Computed values

| Compound | Symmetry | Functional | Magnetic moment [μB per formula unit] |
|---|---|---|---|
| Ag2HgO2 | P41212 | HSE06 | 0.00 |